First-principles data

With r²SCAN, we obtain for ZnAu4Mg3 (P4/mmm) a r2SCAN resistivity of a square wire of width 8 nm at room temperature of 16.3 μΩ-cm. With r²SCAN, we obtain for ZnIrSc2 (Fm-3m) a r2SCAN resistivity of a square wire of width 8 nm at room temperature of 28.3 μΩ-cm.